formula & symmetry & system & method & remark & result & experiment \\
\hline
amorphous Te$_{35}$Se$_{29}$As$_{20}$Ge$_{16}$ & - & - & r2SCAN+rVV10 & a learned potential made the glass & gravimetric density 4.914 g/cm3; elastic modulus (E) 19.185 GPa; mean coordination number (MCN) 2.540; mean nearest-neighbour bond distance 2.538 Å; E$_{form}$ -0.011 eV atom⁻¹ & - \\
D8m Cr$_5$Si$_3$ & - & - & DFT-PBEsol & - & volumetric mass density 6.25 g/cm3; energy relative to the most stable decomposition products 58 meV/atom; density of states at the Fermi energy 0.85 per eV per atom & density 5.864 g/cm³ (X-ray) \\
SrMoSiO$_6$ & P2, #3 & - & DFT-r2SCAN & - & volumetric mass density 3.74 g/cm3; energy relative to the most stable decomposition products 60 meV/atom; cohesive energy 6.03 eV atom⁻¹ & - \\
amorphous Fe79B8P7Co6 & - & - & DFT-r2SCAN & a learned potential made the glass & specific mass 7.39 g/cm3 & - \\
amorphous Si78Mg15Y7 oxide & - & - & a learned potential & - & specific mass 2.481 g/cm3; atomic density 69.130 atoms/nm³; coordination number averaged over all cations 4.224 & - \\
amorphous Cu$_{44}$Zr$_{44}$Al$_8$Co$_2$Hf$_2$ & - & - & DFT-r2SCAN & a learned potential made the glass & specific mass 7.25 g/cm3 & - \\
Pb3Os2O8 & P2 & - & DFT-r2SCAN & - & volumetric mass density 9.75 g/cm3; energy relative to the most stable decomposition products 66 meV/atom; cohesive energy 4.83 eV atom⁻¹ & - \\
TaPd$_2$Se$_4$ & P2$_1$/m, #11 & - & r2SCAN+rVV10 & - & volumetric mass density 8.58 g/cm3; energy relative to the most stable decomposition products 138 meV/atom; cohesive energy 4.53 eV atom⁻¹; density of states at the Fermi energy 0.55 per eV per atom & - \\
TeAsI & Pm, #6 & ordered Pm structure with 67% unlike-atom pairs & HSE06+D3 & - & volumetric mass density 5.562 g/cm3; avg. NN distance r$_{NN}$ 2.671 Å & - \\
holmium orthoaluminate perovskite & - & - & r2SCAN+U & - & volumetric mass density 7.92 g/cm3; energy relative to the most stable decomposition products -6 meV/atom & - \\
PbZrO4 & P21212 & no spin & DFT-r2SCAN & - & volumetric mass density 7.84 g/cm3; cohesive energy 5.60 eV atom⁻¹ & - \\
ZnIn$_3$N$_4$ & P$\bar{4}$3m, #215 & - & r2SCAN+rVV10 & - & volumetric mass density 6.66 g/cm3; energy relative to the most stable decomposition products 179 meV/atom; cohesive energy 3.55 eV atom⁻¹; density of states at the Fermi energy 0.39 per eV per atom & - \\
Cr$_3$SnS$_3$ & Cm, #8 & - & DFT-r2SCAN & - & volumetric mass density 4.78 g/cm3; energy relative to the most stable decomposition products 141 meV/atom; cohesive energy 3.84 eV atom⁻¹; density of states at the Fermi energy 0.39 per eV per atom & - \\
amorphous Zr$_{0.69}$Hf$_{0.25}$La$_{0.06}$O$_{1.41}$N$_{0.37}$ & - & - & r2SCAN+rVV10 & a learned potential made the glass & gravimetric density 6.561 g/cm3; elastic modulus (E) 138.049 GPa; average number of nearest neighbors per cation 6.208; mean nearest-neighbour bond distance 2.161 Å; E$_{form}$ -3.227 eV atom⁻¹ & - \\
Y11Ta5O28 & C2/m & - & DFT-r2SCAN & - & volumetric mass density 6.81 g/cm3; energy relative to the most stable decomposition products 28 meV/atom; cohesive energy 7.37 eV atom⁻¹ & - \\
Th$_2$ZrS$_6$ & P$\bar{6}$2m, #189 & - & r2SCAN+rVV10 & - & volumetric mass density 6.69 g/cm3; energy relative to the most stable decomposition products 52 meV/atom; cohesive energy 6.23 eV atom⁻¹ & - \\
BaPbTeO$_6$ & P312, #149 & - & DFT-r2SCAN & - & volumetric mass density 6.301 g/cm3; avg. NN distance r$_{NN}$ 2.053 Å; lattice parameter along the a axis 5.500 Å; c lattice constant 5.715 Å; ⟨d⟩ from the Ba site to its 6 NNs 2.713 Å & - \\
Ba$_8$Ca$_3$Nb$_5$O$_{24}$ & I4/mmm, #139 & - & DFT-r2SCAN & - & volumetric mass density 5.74 g/cm3; energy relative to the most stable decomposition products 36 meV/atom; cohesive energy 6.24 eV atom⁻¹; density of states at the Fermi energy 0.24 per eV per atom & - \\
amorphous SiO$_2$-La$_2$O$_3$-TiO$_2$-Al$_2$O$_3$ (24 mol% La$_2$O$_3$, 13 mol% TiO$_2$ and 5.8 mol% Al$_2$O$_3$, balance SiO$_2$) & - & - & a learned potential & - & specific mass 4.109 g/cm3; atomic density 69.066 atoms/nm³; coordination number averaged over all cations 5.350 & - \\
LaIr$_4$Ge$_3$P$_9$ & R3, #146 & - & DFT-r2SCAN & - & volumetric mass density 8.38 g/cm3; energy relative to the most stable decomposition products -1 meV/atom; cohesive energy 5.19 eV atom⁻¹ & - \\
amorphous Hf60Ba21La19 oxide & - & - & r2SCAN+rVV10 & a learned potential made the glass & gravimetric density 7.563 g/cm3; elastic modulus (E) 86.018 GPa; average number of nearest neighbors per cation 6.332; mean nearest-neighbour bond distance 2.332 Å; E$_{form}$ -3.649 eV atom⁻¹ & - \\
amorphous As52Te48 & - & - & a learned potential & - & specific mass 5.310 g/cm3; atomic density 31.911 atoms/nm³; average CN 2.646 & - \\
ZrNb$_3$C$_4$ & R$\bar{3}$m, #166 & - & r2SCAN+rVV10 & - & volumetric mass density 7.48 g/cm3; energy relative to the most stable decomposition products 3 meV/atom; cohesive energy 7.91 eV atom⁻¹; density of states at the Fermi energy 0.33 per eV per atom & - \\
orthorhombic thulium cobaltite & - & - & r2SCAN+U & 4f levels left out & volumetric mass density 9.22 g/cm3 & - \\